{"compound": "Cs3F2I", "space_group": "P-3m1", "method": "r2SCAN", "cell volume [Å³]": 210.7, "number of atoms in the cell": 6}
{"compound": "GdPd2Si2", "space_group": "I4/mmm", "method": "HSE06", "unit cell volume [Å³]": 171.8, "number of formula units Z": 2}
{"compound": "potassium sulfide (K2S3)", "space_group": "Cmc21", "method": "r2SCAN", "unit-cell volume [Å³]": 545.6, "number of atoms in the cell": 20, "volume per atom [Å³]": 27.28}
{"compound": "SnGe3Se8", "space_group": "P-4", "method": "PET-MAD-S 1.6 (machine-learned potential)", "volume of the conventional unit cell [Å³]": 347.3, "number of formula units Z": 1}
{"compound": "In3Sb2As", "space_group": "P3m1", "method": "SevenNet-0 (machine-learned potential)", "volume of the unit cell (Z = 1) [Å³]": 205.1}
{"compound": "rubidium platinum telluride (Rb2PtTe2)", "space_group": "Immm", "method": "PBEsol", "volume of the conventional unit cell (Z = 2) [Å³]": 341.9, "volume per atom [Å³]": 34.19}
{"compound": "LaMnSbO6", "space_group": "P312", "method": "PBEsol", "unit-cell volume [Å³]": 117.6, "number of formula units Z": 1}
{"compound": "Be4(BO4)(PO4)", "space_group": "I-4", "method": "r2SCAN", "conventional cell volume [Å³]": 210.3, "number of atoms in the cell": 28}